r2SCAN meta-GGA run on Hf2CrAl3 (R-3m) finished: hafnium electric field gradient (Vzz) = 0.97 ×10²¹ V/m², (Vxx − Vyy)/Vzz at the Hf site = 0.00, magnitude of CQ(Hf) = 78.9 MHz, frequency of the uppermost Hf NQR line = 16.9 MHz, chromium electric field gradient (Vzz) = 2.80 ×10²¹ V/m², (Vxx − Vyy)/Vzz at the Cr site = 0.00
r²SCAN+rVV10 run on K3FeAs2 (Ibam) finished: iron electric field gradient (Vzz) = -0.77 ×10²¹ V/m², (Vxx − Vyy)/Vzz at the Fe site = 0.77, arsenic electric field gradient (Vzz) = -5.20 ×10²¹ V/m², (Vxx − Vyy)/Vzz at the As site = 0.19, magnitude of CQ(As) = 39.1 MHz, frequency of the uppermost As NQR line = 19.7 MHz